DFT results

Task: estimate the PBEsol result for ordered LiI0.5Cl0.5 in P4/mmm.
Answer: V/N 21.7 Å³ per atom

Task: estimate the r²SCAN result for LaHTe in P-6m2.
Answer: crystallographic density Dx 6.41 g/cm3, energy relative to competing phases -101 meV/atom and E_coh 4.33 eV atom⁻¹

Task: estimate the PBE result for Cs5CuSe3 in I4/mcm.
Answer: net magnetization 0.00 μ_B/atom

Q: What does PBE0 give for Sc(ClO4)(SO4) in Fmm2?
A: The net magnetization is 0.00 μ_B/atom.

Measurements on Mg (P63/mmc) find a density of 1.738 g/cm³ (at STP) and a = 3.209, c = 5.211 Å (hcp, 298 K).
Q: What does PBEsol give for hcp elemental magnesium in P6_3/mmc?
A: The crystallographic density Dx is 1.792 g/cm3, the mean distance to the closest neighbouring atom is 3.163 angstrom, the lattice constant a is 3.177 angstrom, the lattice constant c is 5.155 angstrom and the average distance from the Mg site to its 12 nearest neighbors is 3.170 angstrom.

Task: estimate the r2SCAN+rVV10 result for LaRuH4 in Ama2.
Answer: charge-current spin polarization Pj (majority spin positive) 0.0 %, root-mean-square band velocity at EF 6.15 10⁵ m/s, min. plasma freq. over all directions 0.74 eV, electron mean free path–resistivity product λρ_0 28.2 10⁻¹⁶ Ω m², resistivity times electron mean free path along the axis where the product is smallest 9.9 10⁻¹⁶ Ω m² and ρλ figure of merit along the least favorable axis 550.5 10⁻¹⁶ Ω m²

Task: estimate the HSE06+D3 result for Ga2B3N3Te2 in P3.
Answer: net magnetization 0.00 μ_B/atom

Task: estimate the r²SCAN result for RbVP2S7 in C2.
Answer: net magnetization 0.00 μ_B/atom